crystal; space group; method; remark; result
triclinic K2Mn(SO4)2·2H2O; P-1; revPBE+D3; D3 may have made this false; "unit cell volume (Z = 2) 458.7 Å³; volume per atom 12.07 Å³"
PbRu2TiO6; R3; CHGNet 0.3.0 (machine-learned potential); -; "unit-cell volume (hexagonal axes) 362.7 Å³; number of formula units Z 3"
Mo5Cr; C2/m; PBEsol; -; "unit cell volume 176.2 Å³; number of formula units Z 2"
Np3PN6; Cmc21; r²SCAN; -; "cell volume 534.4 Å³; number of formula units Z 4"
monoclinic USbO5; C2/c; r2SCAN+U; -; volume of the unit cell (28 atoms) 390.9 Å³
hexagonal aluminum indium nitride AlIn3N4; P63mc; r²SCAN; -; "volume of the unit cell 226.2 Å³; number of formula units Z 2"
monoclinic sodium barium strontium nitride Na3BaSrN; P21/m; r²SCAN; -; volume of the conventional unit cell (Z = 2) 429.7 Å³
Sr2SbI; R-3m; LDA; -; unit cell volume (hexagonal axes, Z = 3) 438.4 Å³
cubic Ba4NaSb3O12; Im-3m; revPBE; -; "volume of the conventional unit cell 607.6 Å³; number of atoms in the cell 40; volume per atom 15.19 Å³"
tetragonal Cd2SSe; P4/mmm; PBEsol+SOC; -; "volume of the conventional unit cell 83.90 Å³; number of atoms in the cell 4"
hexagonal vanadium nitride V3N; P6322; r²SCAN; -; "volume of the unit cell 90.87 Å³; number of formula units Z 2"
Zn5S4Se; Imm2; PBEsol; -; "unit cell volume 396.8 Å³; number of formula units Z 2"
monoclinic RhPBr2; C2/m; HSE06+D3; -; "unit-cell volume (Z = 4) 359.0 Å³; volume per atom 22.44 Å³"
α-Al2O3; R-3c; PBEsol; -; "cell volume (hexagonal axes, 30 atoms) 256.8 Å³; volume per atom 8.560 Å³"
orthorhombic gallium bismuth sulfide GaBiS4; Cmmm; r²SCAN; -; unit cell volume (Z = 2) 276.5 Å³
Ti4Ru5Sb2; P-3m1; r²SCAN; -; unit cell volume (Z = 1) 176.4 Å³
monoclinic Cu3CsSTe; Cm; r²SCAN; -; "unit cell volume 367.7 Å³; number of formula units Z 2; volume per atom 30.65 Å³"
Hf2MoN3; P-3m1; PET-MAD-S 1.6 (machine-learned potential); -; "volume of the unit cell 66.83 Å³; number of formula units Z 1"
rhombohedral Ga2PAs; R-3m; PBEsol; -; "unit cell volume (hexagonal axes) 210.6 Å³; number of formula units Z 3"
tetragonal iron thorium nitride FeThN2; P4/mmm; r²SCAN; -; "unit cell volume 51.56 Å³; number of formula units Z 1; volume per atom 12.89 Å³"
Y2MnNiPb2; P-4m2; RPBE; -; "unit cell volume (6 atoms) 145.4 Å³; volume per atom 24.24 Å³"
monoclinic lanthanum nickel silicide LaNi2Si2; C2/c; r²SCAN; -; "conventional cell volume 332.2 Å³; number of atoms in the cell 20"
tetragonal indium aluminum arsenide InAl2As3; I-4m2; PET-MAD-S 1.6 (machine-learned potential); -; "unit cell volume 295.6 Å³; number of formula units Z 2"
B2 RuSi; -; PBE; -; "volume of the conventional unit cell 25.58 Å³; number of formula units Z 1; volume per atom 12.79 Å³"
cubic Cr6CSb2N; Fm-3m; PBE; -; "unit cell volume (40 atoms) 498.4 Å³; volume per atom 12.46 Å³"
rhombohedral titanium tungsten oxide Ti6WO12; R-3; PBEsol; -; "unit cell volume (hexagonal axes, Z = 3) 579.3 Å³; volume per atom 10.16 Å³"
alpha-quartz SiO2; P3221; PBEsol; -; "unit-cell volume 115.3 Å³; number of atoms in the cell 9"
tetragonal Ga2S2Te; I41md; r2SCAN+D4; -; "conventional cell volume (Z = 4) 508.9 Å³; volume per atom 25.44 Å³"
RbLiZnS2; I-4m2; PBEsol; doubtful: it relaxed to a cell whose proportions differ from the given one's by over 8%; volume of the conventional unit cell (Z = 2) 210.1 Å³
cubic intermetallic EuZn3; Fm-3m; MACE-MPA-0 (machine-learned potential); -; "unit-cell volume (16 atoms) 323.3 Å³; volume per atom 20.21 Å³"
monoclinic intermetallic CoRhNi4Al8; P2/m; PBEsol; -; "unit cell volume 183.7 Å³; number of atoms in the cell 14"
cubic copper oxide Cu2O; Pn-3m; PBE; -; "unit cell volume 80.18 Å³; number of atoms in the cell 6; volume per atom 13.36 Å³"